{"formula": "lead sesquioxide", "sg": "P21/c", "case": "based on the r2SCAN crystal structure", "xc": "r²SCAN with independent particles and HSE06's gap, where absorption reaches 1 per μm", "remark": "by direct transitions alone, 0.22 eV above the indirect gap", "computed optical gap [eV]": 2.22}